With WC, we obtain for pyrite-type lead dioxide a volume of the unit cell (12 atoms) of 159.7 Å³.
With hybrid DFT (HSE06), we obtain for Hf2MoO6 (Pbcn) a conventional cell volume (Z = 4) of 431.3 Å³.
With hybrid DFT (HSE06), we obtain for V2Pt3 (I4/mmm) a cell volume (10 atoms) of 140.8 Å³.
Calculations on ordered Hf0.5Zr0.5Se5 (Amm2) with HSE06+D3(BJ) yield a cell volume V of 587.9 Å³ and a number of atoms in the cell of 24.
With DFT (r2SCAN), we obtain for rock-salt scandium arsenide (Fm-3m) a unit cell volume of 164.3 Å³ and a number of formula units Z of 4.
Calculations on Ti2Cu3Al (Cmmm) with DFT-PBEsol yield a conventional cell volume of 163.6 Å³ and a number of atoms in the cell of 12.
Calculations on K3CuAg2P2 (C2/m) with hybrid DFT (HSE06) yield a volume of the conventional unit cell of 415.8 Å³, a number of formula units Z of 2 and a volume per atom of 25.99 Å³.
With EAM (force field), we obtain for CoCu2Al (R3m) a unit-cell volume (hexagonal axes, 12 atoms) of 153.5 Å³ and a volume per atom of 12.79 Å³.
With DFT-PBEsol, we obtain for pyrochlore Hg2Nb2O7 a unit-cell volume (Z = 8) of 1142 Å³.
Calculations on ZrTi3Fe4Sb4 (P-43m) with DFT (r2SCAN) yield a unit cell volume of 221.4 Å³ and a number of atoms in the cell of 12.
Calculations on HfWC (P3m1) with DFT-PBEsol yield a cell volume of 41.33 Å³, a number of atoms in the cell of 3 and a volume per atom of 13.78 Å³.
With DFT-PBEsol, we obtain for Zr4PdHg (P4/mmm) a cell volume V (6 atoms) of 123.3 Å³.
With AM05, we obtain for PbZnTe2 (R3m) a unit cell volume (hexagonal axes) of 442.9 Å³, a number of atoms in the cell of 12 and a volume per atom of 36.91 Å³.
Calculations on KMnO2 (Cmcm) with r2SCAN+U yield a unit cell volume of 275.2 Å³ and a number of atoms in the cell of 16.
With DFT (r2SCAN), we obtain for Sr29La2O32 (I4/mmm) a conventional cell volume of 2199 Å³, a number of atoms in the cell of 126 and a volume per atom of 17.45 Å³.
With LDA+U, we obtain for TaVO5 (Pmc21) a unit-cell volume (Z = 2) of 160.8 Å³.
With hybrid DFT (HSE06), we obtain for Be2SeS (Pmn21) a volume of the conventional unit cell of 125.2 Å³ and a number of formula units Z of 2.
With r2SCAN+rVV10, we obtain for C7H10O5 (P1) a unit cell volume (22 atoms) of 181.5 Å³.
With PET-OMAD-S+D3(BJ) (machine-learned potential), we obtain for TiOS (P-4m2) a unit-cell volume of 97.28 Å³, a number of formula units Z of 2 and a volume per atom of 16.21 Å³.
With DFT-PBE, we obtain for MnFe5Co (Cm) a unit cell volume (Z = 2) of 160.0 Å³.
With DFT (r2SCAN), we obtain for RuIn3 (P42/mnm) a unit cell volume (Z = 4) of 359.8 Å³.
With optB88-vdW, we obtain for TaNbW2Se8 (Pmm2) a cell volume of 267.4 Å³, a number of formula units Z of 1 and a volume per atom of 22.28 Å³.
With DFT (r2SCAN), we obtain for K10Cu3O7 (P1) a cell volume V of 431.6 Å³, a number of atoms in the cell of 20 and a volume per atom of 21.58 Å³.
With DFT (LDA), we obtain for Mg2ScZn6 (P6/mmm) a cell volume V of 141.9 Å³ and a number of formula units Z of 1.